First-principles data

At the r²SCAN level, A-La2O3 shows a unit cell volume of 82.05 Å³ and a number of formula units Z of 1.
According to r²SCAN, RuTi2Si (R-3m, #166) has a unit cell volume (hexagonal axes) of 1078 Å³ and a number of formula units Z of 18.
According to r²SCAN, LaAu4Al3 (P4/mmm) has a unit cell volume of 160.5 Å³ and a number of formula units Z of 1.
At the r²SCAN+rVV10 level, C4H10CuN2O4 (C2/m, #12) shows a unit cell volume (84 atoms) of 686.3 Å³ and a volume per atom of 8.170 Å³.
At the r²SCAN level, InCuSiO4 (I-4, #82) shows a unit cell volume (14 atoms) of 193.1 Å³.
At the r²SCAN level, Ca4Zn3Cu3Al2 (Pm) shows a unit cell volume of 226.9 Å³, a number of formula units Z of 1 and a volume per atom of 18.91 Å³.
According to r²SCAN+D3(BJ), ScSb5Te9 (P3m1) has a unit cell volume (Z = 1) of 484.0 Å³.
According to GGA-PBE, zinc-blende AlP has a unit cell volume (Z = 4) of 166.9 Å³.